PBEsol gives MnCo2Ni (P4/mmm) a unit-cell volume of 41.22 Å³ and a number of atoms in the cell of 4.

r2SCAN predicts that KLiMg3O4 (Cm) has a unit-cell volume of 220.3 Å³, a number of atoms in the cell of 18 and a volume per atom of 12.24 Å³.

PET-OMAD-S (machine-learned potential) predicts that ordered GaAs0.4Sb0.6 (R3m) has a unit-cell volume (hexagonal axes, 30 atoms) of 784.9 Å³ and a volume per atom of 26.16 Å³.

PBE gives GeBi2Se2Te2 (I-4m2) a unit-cell volume (Z = 2) of 445.2 Å³.

r2SCAN predicts that Ba3CuGa4 (Pmmn) has a unit-cell volume of 464.6 Å³, a number of atoms in the cell of 16 and a volume per atom of 29.04 Å³.

r2SCAN gives B1 LiCl a unit-cell volume (8 atoms) of 133.6 Å³.

r²SCAN+D3 gives TaAs2S2 (R3m) a unit-cell volume (hexagonal axes, 15 atoms) of 315.9 Å³.

PBEsol gives Cs2NaYCl6 (I4/mmm) a unit-cell volume (20 atoms) of 604.1 Å³.

HSE06 predicts that pyrite-type SiN2 has a unit-cell volume (Z = 4) of 86.31 Å³ and a volume per atom of 7.192 Å³.

vdW-DF predicts that Ba6ScPbO2 (Fm-3m) has a unit-cell volume (Z = 4) of 1416 Å³.

r2SCAN gives ScCoTiSi2 (C2/m) a unit-cell volume (20 atoms) of 295.5 Å³ and a volume per atom of 14.77 Å³.

r2SCAN predicts that KIr2Ge2 (I4/mmm) has a unit-cell volume (10 atoms) of 197.7 Å³ and a volume per atom of 19.77 Å³.

r2SCAN predicts that InGaS2 (Pmn2_1) has a unit-cell volume of 184.7 Å³, a number of formula units Z of 2 and a volume per atom of 23.09 Å³.

r²SCAN+D3(BJ)-ATM predicts that Al3GaO4 (C2) has a unit-cell volume of 202.9 Å³ and a number of atoms in the cell of 16.

SevenNet-0+D3(BJ) (machine-learned potential) gives C10H8BrNO2S (P-1) (remark: doubtful: it relaxed to a cell whose proportions differ from the given one's by over 8%) a unit-cell volume of 535.9 Å³, a number of formula units Z of 2 and a volume per atom of 11.65 Å³.

r²SCANh predicts that Ta3O2 (Aem2) has a unit-cell volume of 566.4 Å³ and a number of formula units Z of 8.

r²SCAN+U gives Ba4NpTa3O12 (Im-3m) a unit-cell volume of 586.0 Å³ and a number of formula units Z of 2.

r²SCAN+rVV10 gives ZnPt (Pm-3m) a unit-cell volume (Z = 1) of 27.93 Å³.

SevenNet-0 (machine-learned potential) gives ordered Sn0.125Si0.875C (R3m) a unit-cell volume (hexagonal axes, 48 atoms) of 538.2 Å³.

PBE gives TaIrO4 (Cmmm) a unit-cell volume (12 atoms) of 138.3 Å³.

LDA predicts that RhSn (P2_13) has a unit-cell volume of 132.2 Å³ and a number of atoms in the cell of 8.

PBEsol gives WC-type TaAs a unit-cell volume of 34.13 Å³ and a number of atoms in the cell of 2.

PBE gives Cs2NaIrH6 (Fm-3m) a unit-cell volume (40 atoms) of 667.6 Å³ and a volume per atom of 16.69 Å³.

r²SCAN+rVV10 predicts that RbK3Cu2As2 (Pm) has a unit-cell volume of 223.0 Å³ and a number of formula units Z of 1.